{"formula": "Y2VAsO8", "sg": "I-4m2", "xc": "HSE06+BSE", "lowest direct exciton binding energy [eV]": 1.702, "lowest dipole-allowed exciton energy [eV]": 3.797, "real part of the complex refractive index at 589 nm with excitonic effects": 1.994}